Calculated properties

When Zn$_3$Au [P6$_3$/mmc, No. 194] is calculated with r²SCAN, the average Bader volume of Au is 22.0 Å³ and the average Bader volume of Zn is 14.1 Å³. When Nd2 Ni1 O4 [I4/mmm] is calculated with r2SCAN+U, the average Bader volume of Nd is 16.4 Å³, the average Bader volume of Ni is 7.6 Å³ and the average Bader volume of O is 12.5 Å³.